At the r²SCAN level, TiTaGeC in P63mc shows a computed electronic band gap Eg with SOC included of 0.00 eV.
At the DSH level, CaMg2Bi2 in P-3m1 (at 2 GPa) shows a computed Eg^dir of 1.260 eV.
At the r²SCAN+D4 level, the (0001) PtB surface in No. 166 shows a surface energy of 2.55 J m⁻².
At the r²SCAN+U level, AgFeF4 in No. 53 shows an average QTAIM charge of Ag of 0.82 e, an average QTAIM charge of Fe of 2.15 e and an average QTAIM charge of F of -0.74 e.
According to r²SCAN, FeRuIrSi in No. 216 has an imaginary part of the interband dielectric function at 3 eV of 26 and an imaginary part of the interband dielectric function at 5 eV of 11.
At the r²SCAN+rVV10 and r²SCAN level, CuHg2AlTe4 in No. 31 shows a C11 of 73.4 GPa, a C12 of 39.6 GPa, a C13 of 30.3 GPa, a C22 of 75.3 GPa, a C23 of 32.1 GPa and a C33 of 94.6 GPa.
According to HISS, the (100) surface of Be2Zn3SSe4 in I-4m2 (3.8 Å film) (remark: doubtful: it includes the strain energy of another functional's geometry) has a surface energy of 0.31 J m⁻².
At the r²SCAN + SOC level, Pd3P2S8 in No. 164 shows a σ/τ (undoped, 900 K) of 0.00036 ×10¹⁸ per Ω m s.